First-principles data

[r2SCAN+rVV10] SrBi2O4 [R-3m]: energy above the hull (EAH) = 72 meV/atom, cohesive energy = 4.47 eV per atom, crystal density = 7.08 g/cm³, formation energy per atom including spin-orbit coupling = -1.727 eV per atom [lab value: SrBi2O4 (C2/m): density = 7.392 g/cm³ (from XRD lattice parameters)]
[r2SCAN+rVV10] triclinic C14H6Ag2N2O10U [P-1]: energy above the hull (EAH) = 204 meV/atom, cohesive energy = 5.64 eV per atom, crystal density = 3.51 g/cm³, formation energy per atom including spin-orbit coupling = -0.715 eV per atom
[r2SCAN+rVV10] triclinic C11H19NO4 [P1]: energy above the hull (EAH) = 112 meV/atom, cohesive energy = 4.53 eV per atom, crystal density = 1.33 g/cm³
[r2SCAN+rVV10] monoclinic K3CePm2Se6 (potassium cerium promethium selenide) [C2/m] (remark: 4f levels left out): energy above the hull (EAH) = 0.0 meV/atom, crystal density = 4.65 g/cm³, net magnetisation (Pm-4f moments not included) = 1 μB per formula unit
[r2SCAN+rVV10] rhombohedral KLaIn2Br6 (potassium lanthanum indium bromide) [R3]: energy above the hull (EAH) = 81 meV/atom, cohesive energy = 3.48 eV per atom, crystal density = 3.92 g/cm³
[r2SCAN+rVV10] BaPb4Te5 [Immm]: energy above the hull (EAH) = 24 meV/atom, cohesive energy = 3.51 eV per atom, crystal density = 7.39 g/cm³, formation energy per atom including spin-orbit coupling = -0.715 eV per atom
[r2SCAN+rVV10] KNa2NbBr8 [P-1]: energy above the hull (EAH) = 80 meV/atom, cohesive energy = 3.18 eV per atom, crystal density = 3.79 g/cm³
[r2SCAN+rVV10] CsCoScSe3 [Cmcm]: energy above the hull (EAH) = 0.0 meV/atom, cohesive energy = 4.40 eV per atom, crystal density = 4.86 g/cm³
[r2SCAN+U+rVV10] Tl2MnSnCl6 [R-3]: energy above the hull (EAH) = 42 meV/atom, crystal density = 4.73 g/cm³, formation energy per atom including spin-orbit coupling = -1.241 eV per atom
[r²SCAN] cubic Pd2Cm2O7 [Fd-3m]: energy above the hull (EAH) = 0.0 meV/atom, cohesive energy = 5.21 eV per atom, crystal density = 9.84 g/cm³, M_tot = 0.00 μB per formula unit, formation energy per atom including spin-orbit coupling = -1.960 eV per atom
[r²SCAN] cubic Pa3Rh3Sb4 (protactinium rhodium antimonide) [I-43d]: energy above the hull (EAH) = 0.0 meV/atom, cohesive energy = 5.51 eV per atom, crystal density = 11.15 g/cm³, formation energy per atom including spin-orbit coupling = -0.966 eV per atom
[r2SCAN+rVV10] rhombohedral K4Ho3BiTe8 (potassium holmium bismuth telluride) [R-3m] (remark: 4f levels left out): energy above the hull (EAH) = 3 meV/atom, crystal density = 5.58 g/cm³, formation energy per atom including spin-orbit coupling = -1.389 eV per atom